Computed values

Y3Al2 [P4/mbm] by r²SCAN -> permittivity at 633 nm (ε1) -5.5, permittivity at 633 nm (ε2) 9.4
SrSnBi2 [P4/mmm] by r2SCAN+rVV10 -> permittivity at 633 nm (ε1) -20, permittivity at 633 nm (ε2) 16
monoclinic CuNb2P [P2_1/m, No. 11] by r²SCAN -> permittivity at 633 nm (ε1) 4.6, permittivity at 633 nm (ε2) 23
tetragonal Sn4CuNi [P4/mmm, No. 123] by r²SCAN -> permittivity at 633 nm (ε1) -19, permittivity at 633 nm (ε2) 27